rhombohedral Mg2STe (#160) / PBEsol+D3 / enthalpy of formation: -1.1 eV atom⁻¹
La3CoIn (P1) / DFT (r2SCAN) / enthalpy of formation: -0.3 eV atom⁻¹
rhombohedral AgGaAl2C (#166) / DFT (r2SCAN) / enthalpy of formation: 0.0 eV atom⁻¹
half-Heusler HoNiSb / HSEsol / enthalpy of formation: -1.1 eV atom⁻¹